Al2WVNb2 (C2/m); HSE06 hybrid DFT; unit cell volume (Z = 2) 190.8 Å³
Th2AsP (P4/mmm); PET-MAD-S 1.6 (machine-learned potential); volume of the conventional unit cell 93.22 Å³; number of formula units Z 1
Al2PSb (Pmc2_1); r2SCAN+D3(BJ)-ATM; cell volume V 194.9 Å³; number of formula units Z 2
YNbSi (P4/nmm); DFT (PBEsol); unit cell volume (6 atoms) 121.1 Å³
Zn3Pb2S2Se3 (R3m); PBE0; conventional cell volume (hexagonal axes) 810.2 Å³; number of formula units Z 3; volume per atom 27.01 Å³
2H-NbTe2; rVV10; cell volume V 170.3 Å³; number of atoms in the cell 6
MoGe2 (P6222); r2SCAN meta-GGA; volume of the conventional unit cell (Z = 3) 135.3 Å³
full-Heusler ZrCo2Ga (Fm-3m); MACE-MPA-0 (machine-learned potential); unit-cell volume 221.8 Å³; number of formula units Z 4